crystal	symmetry	case	functional	remark	calculated bandgap energy [eV]
CsNpAgS3	Cmcm, No. 63	+1.2% biaxial strain in the (001) plane	vdW-DF2	-	0.00
Ba2AgCuS4	C2/m	on the lattice of Sr2AgCuS4	optB86b-vdW	-	0.00
ZrAuIn	F-43m, No. 216	-	HSE06	-	0.69
Nd6Mg20In3	R-3m, No. 166	-	r2SCAN	4f levels left out	0.00
Y3ScAg2	P4/mmm, No. 123	(110) face, 10.1 Å film	LDA	-	0.00
Hf2Zr3VN6	P-62m, No. 189	-	SCAN	-	0.00
VHf2S2Se4	C2, No. 5	-	BEEF-vdW	-	0.00
ordered Al0.5Ga0.5N	P3m1, No. 156	at 3 GPa	HSE06	-	4.34